DFT results

Mg2Rh5SnSi2 (P4/mbm) by r2SCAN meta-GGA => N(EF) with SOC 0.23 per eV per atom
Ir2SnSb (Pmc21) by r2SCAN meta-GGA => N(EF) with SOC 0.22 per eV per atom
La7Pt2Ag (P4/mbm) by r2SCAN meta-GGA => N(EF) with SOC 1.00 per eV per atom
Ag5Pb2O6 (P-31m) by r2SCAN meta-GGA => N(EF) with SOC 0.10 per eV per atom
YFe6Sn6 (P6/mmm) by r2SCAN meta-GGA => N(EF) with SOC 0.43 per eV per atom
Ta4Nb3Pd (P4/mmm) by r2SCAN meta-GGA => N(EF) with SOC 0.97 per eV per atom
Au8In2Al (Immm) by r2SCAN meta-GGA => N(EF) with SOC 0.27 per eV per atom
Ca3AuIn3Ge2 (P-62m) by r2SCAN meta-GGA => N(EF) with SOC 0.17 per eV per atom
Ti7Rh4Ir2B8 (Pm) by r2SCAN meta-GGA => N(EF) with SOC 0.38 per eV per atom, cohesive energy Ec including the spin-orbit interaction 6.45 eV atom⁻¹
NbIr7 (Fm-3m) by r2SCAN meta-GGA => N(EF) with SOC 0.75 per eV per atom, cohesive energy Ec including the spin-orbit interaction 6.68 eV atom⁻¹
PtCuAu2 (P4/mmm) by r2SCAN meta-GGA => N(EF) with SOC 0.49 per eV per atom
MgTaPd6 (P4/mmm) by r2SCAN meta-GGA => N(EF) with SOC 0.36 per eV per atom